Computed values

[r²SCAN + SOC] Bi2 O4 Zn1 (C2/m, #12), electrons as charge carriers: maximum S²σ/τ at 300 K = 5.0 ×10¹⁰ W/(m K² s), maximum S²σ/τ at 600 K = 14 ×10¹⁰ W/(m K² s), maximum S²σ/τ at 900 K = 27 ×10¹⁰ W/(m K² s)
[HSE06 + SOC] La2AuP2O (C2/m): intrinsic carrier density at 300 K = 4.7e+17 per cm³, intrinsic carrier density at 600 K = 8.2e+18 per cm³, intrinsic carrier density at 900 K = 2.9e+19 per cm³
[r²SCAN+rVV10] amorphous Hf0.75Ti0.16Sr0.09O1.91 (remark: a learned potential made the glass): isochoric specific heat capacity from harmonic phonons at 100 K = 0.130 J g⁻¹ K⁻¹, isochoric specific heat capacity from harmonic phonons at 150 K = 0.192 J g⁻¹ K⁻¹, isochoric specific heat capacity from harmonic phonons at 200 K = 0.242 J g⁻¹ K⁻¹, isochoric specific heat capacity from harmonic phonons at 250 K = 0.278 J g⁻¹ K⁻¹, isochoric specific heat capacity from harmonic phonons at 300 K = 0.306 J g⁻¹ K⁻¹, isochoric specific heat capacity from harmonic phonons at 400 K = 0.340 J g⁻¹ K⁻¹
[r²SCAN shifted to the HSE06 gap] Eu2 O7 Ti2 (Fd-3m, #227): long-wavelength index of refraction = 2.18, optical permittivity ε_opt = 4.74, optical constant n at 589 nm = 2.25, reciprocal dispersive power = 20, absorption threshold for vertical transitions at α = 1 μm⁻¹ = 3.34 eV, computed onset–gap separation (E_onset − E_gap) = 0.20 eV
[DFT-r2SCAN] As1 Nb3 S3 (P63/m, #176): formation energy from the elements = -1.13 eV per atom
[DFT-r2SCAN] C3 Cl1 S1 Ta4 (R3m, #160): volume = 13.9 Å3/atom
[PET-OMat-S (machine-learned potential)] Be1 Hg5 S3 Se3 (P3m1, #156): bulk modulus B_0 = 48 GPa
[DFT-HSE06] Bi1 La1 Na2 Te4 (P2/m, #10): computed widest band gap in the vicinity of the Fermi level = 1.819 eV, computed gap between the highest occupied and lowest unoccupied levels = 1.819 eV
[r²SCAN+rVV10] In(101) deposited on HfN(110): work of separation (WoS) = 2.19 J/m^2, W_adh (upper limit 2 × metal surface energy) = 1.03 J/m^2, contact angle θ = 0 degrees, interfacial distance = 2.38 Å
[DFT-r2SCAN] Ca1 Mn1 P2 V1 (I-4m2, #119): ħω_p (intraband, unscreened) = 2.27 eV, lowest bare plasma energy over all polarisations = 1.88 eV, first (lowest) plasmon energy = 6.39 eV, solar absorptance of an opaque sample = 58 %, visible light transmittance of a 10 nm film = 33 %, bandwidth of hyperbolic dispersion = 0.00 eV
[DFT-HSE06] As2 K3 Na2 Rb1 (P3m1, #156), -3% strain along the [11-20] axis, no transverse cell relaxation: lowest optical-branch frequency at the BZ center (negative for an imaginary mode) = 49.99 1/cm
[r²SCAN+U] FeMoSbO6 (P42nm): Fe 3d electron count per atom (filled states) = 6.1, normalized first moment of the occupied Fe 3d projected density of states about the VBM = -3.18 eV, Mo 4d electron count per atom (filled states) = 3.5, normalized first moment of the occupied Mo 4d projected density of states about the VBM = -5.16 eV, Sb 5s electron count per atom (filled states) = 0.7, normalized first moment of the occupied Sb 5s projected density of states about the VBM = -9.76 eV
[DFT-r2SCAN] potarite (PdHg) (P4/mmm, #123), (110) surface plane: work function φ = 4.40 eV
[a thermal average over PBEsol's bands (fitted to HSE06's, with spin-orbit coupling)] As1 Cd2 I1 (I-42d, #122), carriers: holes: hole conductivity effective mass (HSE06 bands) = 0.691 m_0
[DFT-r2SCAN] N1 Ti3 Zn3 (Fd-3m, #227): centroid of the Ti-projected phonon DOS = 231 1/cm, centroid of the Zn-projected phonon DOS = 175 1/cm, centroid of the N-projected phonon DOS = 489 1/cm
[DFT-r2SCAN] Al1 Fe1 Ge1 (I4mm, #107): volume = 13.1 Å3/atom
[r²SCAN+rVV10] RbTbSe2 (R-3m), (10-14) surface, ending in Se over RbTb: surface energy σ = 0.47 J/m^2
[DFT-r2SCAN] Np1 O4 Zn1 (Cmmm, #65): electron effective mass = 3.50 m_0
[DFT-r2SCAN] Ba2 Cs1 H11 Mn2 (I4/mmm, #139): λ at the reflectance dip = 480 nm, reflectivity at the dip = 8 %
[r²SCAN+rVV10 with HSE06 band edges] Na1 Pr1 Te2 (Fd-3m, #227), praseodymium monovacancy (remark: further charges may be stable; 4f levels left out): charge-state transition level (3−/2−) referenced to the VBM = 0.84 eV, charge-state transition level (3−/2−) under the CBM = 0.79 eV
[DFT-r2SCAN] Ag1 Ba1 Er1 S3 (C2/m, #12): average on-site force constant of Ag = 32 N/m, average on-site force constant of Ba = 81 N/m, average on-site force constant of Er = 119 N/m, average on-site force constant of S = 93 N/m
[r²SCAN+rVV10] Ca1 Nb3 O6 (Immm, #71): crystallographic density D_x = 5.70 g cm⁻³, formation energy with respect to competing phases = 9 meV per atom, energy of cohesion = 6.89 eV per atom
[DFT-r2SCAN] Co1 Ni2 Rh1 (I4/mmm, #139): L* = 86, CIELAB a* = 0.00, b* value = -1, C*_ab = 1
[DFT-r2SCAN] Al1 Ga3 Ir4 Y2 (P-4m2, #115): imaginary part of the interband dielectric function at 0.5 eV = 50, imaginary part of the interband dielectric function at 0.75 eV = 40, imaginary part of the interband dielectric function at 1 eV = 25, imaginary part of the interband dielectric function at 1.25 eV = 15, imaginary part of the interband dielectric function at 1.5 eV = 21, imaginary part of the interband dielectric function at 2 eV = 23
[DFT-HSE06] Cr1 Fr1 Se2, (11-20)-cut slab, with a thickness of about 8 Å, orientation given in the ordered crystal's own axes: ionization potential = 3.70 eV
[DFT-HSE06] zinc-blende AlAs (F-43m), Si on Al's site (remark: at or just beyond a band edge in HSE06): charge-state transition level (−/+) referenced to the VBM = 2.14 eV, charge-state transition level (−/+) under the CBM = -0.05 eV
[HSE06+D3] CdI2 (cadmium iodide) (R-3m, #166), two-dimensional crystal, 3-layer: cleavage energy E_cl = 0.14 J/m^2
[DFT-HSE06] Li2GeF6 (lithium hexafluorogermanate) (P42/mnm, #136), gallium replacing germanium (remark: further charges may be stable): charge-state transition level (−/0) referenced to the VBM = 1.32 eV, charge-state transition level (−/0) under the CBM = 7.49 eV
[r²SCAN with HSE06 band edges] Ba1 Mg1 O2 (P4/nmm, #129), manganese replacing magnesium: charge-state transition level (2+/3+) under the CBM = 3.91 eV, charge-state transition level (+/2+) referenced to the VBM = 1.59 eV, charge-state transition level (+/2+) under the CBM = 2.60 eV, charge-state transition level (0/+) referenced to the VBM = 3.00 eV, charge-state transition level (0/+) under the CBM = 1.19 eV
[DFT-r2SCAN] Ni4 Zn5 (I4/mmm, #139): mean Bader basin volume V_Bader of Ni = 12.0 Å³, mean Bader basin volume V_Bader of Zn = 11.8 Å³
[DFT-r2SCAN] Mg3CuAl3Si2 (P-62m): real dielectric function ε_1(633 nm) = -3.6, absorptive part ε_2 of the complex permittivity for 633 nm light = 43
[DFT-HSE06] Mo2 O8 Rb1 Tl1 (P-3m1, #164): computed bandgap = 4.72 eV